Within DFT (PBEsol), tetragonal YSc2N3 in No. 139 is found to have a unit cell volume (12 atoms) of 147.6 Å³. Within MACE-MPA-0 (machine-learned potential), LuOH in R-3m is found to have a conventional cell volume (hexagonal axes) of 205.9 Å³ and a number of formula units Z of 6. AgZnBSe3 in I-4 was studied in r2SCAN+rVV10, where its unit cell volume equals 2890 Å³ and its number of formula units Z equals 24. Within r2SCAN meta-GGA, tetragonal CsRu2As2 in No. 139 is found to have a unit cell volume of 244.1 Å³ and a number of formula units Z of 2. Within r2SCAN meta-GGA, cubic TiMoMn4 in No. 216 is found to have a unit cell volume of 335.0 Å³ and a number of atoms in the cell of 24. Within r2SCAN+rVV10, orthorhombic CoB in No. 62 is found to have a volume of the unit cell of 60.08 Å³ and a number of formula units Z of 4. monoclinic LiAcMgN2 in No. 10 was studied in r2SCAN meta-GGA, where its volume of the conventional unit cell equals 149.3 Å³ and its number of formula units Z equals 2. Within SevenNet-l3i5 (machine-learned potential), rhombohedral ZnIn2TiO6 in No. 146 is found to have a cell volume (hexagonal axes, 30 atoms) of 373.6 Å³. orthorhombic Ga5As3Se3 in No. 25 was studied in HISS, where its unit-cell volume (11 atoms) equals 260.8 Å³. Within r2SCAN+SOC, orthorhombic Hf2TaRh3Zn6 in No. 35 is found to have a cell volume of 368.6 Å³ and a number of atoms in the cell of 24. Within r2SCAN+SOC, Pb3MgSnTe5 in R3m is found to have a cell volume V (hexagonal axes) of 977.5 Å³ and a number of formula units Z of 3. PdSn in Pnma was studied in AM05, where its volume of the unit cell equals 151.0 Å³ and its number of atoms in the cell equals 8. monoclinic Lu31YO32(O2)16 in No. 8 was studied in r2SCAN meta-GGA, where its cell volume (Z = 2) equals 2329 Å³. Within r2SCAN+rVV10, hexagonal AgAl4 in No. 194 is found to have a volume of the conventional unit cell of 160.7 Å³ and a number of atoms in the cell of 10. monoclinic Hg2Te2Se3S in No. 8 was studied in rVV10, where its unit-cell volume equals 449.8 Å³ and its number of formula units Z equals 2. Within r2SCAN meta-GGA, SnNbO3Cl in Cc is found to have a cell volume (24 atoms) of 418.3 Å³.